| compound | symmetry | case | method | result |
|---|---|---|---|---|
| NaZn(CO$_3$)(OH) | #7 | at 300 K | r2SCAN meta-GGA | lattice thermal conductivity within one 100 nm grain (c) 1.3 W/(m K) |
| TlMgVCl$_6$ | #15 | - | r2SCAN+U+rVV10 | band centre from the valence band top (filled shells, Cl 3p) -2.49 eV |